Computed values

| Compound | Symmetry | Case | Theory | Formation energy from the elements [eV/atom] |
|---|---|---|---|---|
| tetragonal Mg2ZrCr | P4/nmm, tetragonal | no spin | r²SCAN | 0.1 |